First-principles data

Ti$_2$NbO$_6$ in P4$_2$/mnm, No. 136 | r2SCAN+rVV10 | unit cell volume: 195.5 Å³ | number of atoms in the cell: 18 | volume per atom: 10.86 Å³
HfSn$_2$S$_3$Se$_3$ in R3, No. 146 | rVV10 | volume of the conventional unit cell (hexagonal axes, Z = 3): 687.0 Å³
hexagonal close-packed lutetium | r²SCAN | unit cell volume (2 atoms): 58.04 Å³
AgBiO$_2$ in P2$_1$/m, No. 11 | PBEsol | volume of the conventional unit cell: 140.0 Å³ | number of atoms in the cell: 8 | volume per atom: 17.50 Å³